DFT results

1. Y1.5La1.5Ru (space group #62), disordered solid solution: r2SCAN (remark: The cell didn't keep the structure that is given, since the atoms of one kind of site moved 0.26 Å together, so its values are those of a distorted form) enthalpy of mixing 14.3 meV/atom, mixing enthalpy interaction parameter 0.076 eV per shared site, crystallographic density Dx 6.30 g/cc, excess volume over the linear Vegard interpolation between end members 0.7 %
2. HoO3Sc (space group #62), electron transport: r2SCAN + SOC Seebeck coefficient S at room temperature and doping concentration 1e+18 cm⁻³ -703 μV/K, Seebeck coefficient S at room temperature and doping concentration 1e+19 cm⁻³ -506 μV/K, Seebeck coefficient S at room temperature and doping concentration 1e+20 cm⁻³ -315 μV/K, Seebeck coefficient S at room temperature and doping concentration 1e+21 cm⁻³ -163 μV/K
3. Ba2GeAs2 (space group P21/c): HSE06 + SOC Seebeck coefficient along the maximum-conductivity direction at zero doping and T = 600 K -512 μV/K, Seebeck coefficient along the maximum-conductivity direction at zero doping and T = 900 K -340 μV/K, undoped Seebeck coefficient along the second-best conducting direction at 600 K -614 μV/K, undoped Seebeck coefficient along the second-best conducting direction at 900 K -518 μV/K, intrinsic Seebeck coefficient along the least conductive principal axis at 600 K 660 μV/K, intrinsic Seebeck coefficient along the least conductive principal axis at 900 K 445 μV/K
4. Sr2Al8C7 (space group R-3m): HSE06 calculated direct band gap 2.01 eV, calculated fundamental gap including spin–orbit effects 1.21 eV
5. Cr4Cs2O13 (space group #14): r2SCAN electron DOS mass mde 17 m_0, effective density of states in the conduction band at room temperature 1.7e+21 cm^-3, gap to the next-higher conduction band 0.00 eV, hole density-of-states effective mass 21 m_0, Nv at room temperature 2.4e+21 cm^-3, energy separation between the two highest valence bands 0.00 eV
6. F6Fr2NaRh (space group #225): r2SCAN E_above_hull 0.0 meV/atom, crystallographic density Dx 6.53 g/cc, energy of formation including the spin-orbit interaction -2.595 eV per atom
7. InO2V (space group #12): r2SCAN+U magnitude of e²qQ/h at the V site 9.39 MHz, max. NQR freq. (V) 1.92 MHz, main component Vzz of the EFG tensor at O 3.49 ×10²¹ V/m², ηQ(O) 0.32, magnitude of e²qQ/h at the O site 2.16 MHz, max. NQR freq. (O) 0.636 MHz
8. Ga2TiZr2 (space group #127), (100)-oriented surface, 10.5 Å thick film: r2SCAN vacuum work function 3.78 eV
9. PbSe(100) [Fm-3m]/KAlF4(001) [P4/mbm] interface: r2SCAN+rVV10 ideal work of separation (W_sep) 0.176 J m-2, shortest interfacial contact distance 3.38 Å, interface dipole Δ 0.599 eV
10. CaGe2PtSi (space group #107): r2SCAN formation energy -0.61 eV per atom
11. CdI2-type NiO2: GW (G0W0@r2SCAN) calculated direct band gap 2.10 eV, quasiparticle renormalization factor Z at the VBM 0.66, Z_CBM 0.67
12. Al3BaCa2Ga2 (space group #194): r2SCAN elastic constant C11 95.2 GPa, elastic constant C12 27.0 GPa, elastic constant C13 25.3 GPa, elastic constant C33 93.5 GPa, elastic constant C44 37.7 GPa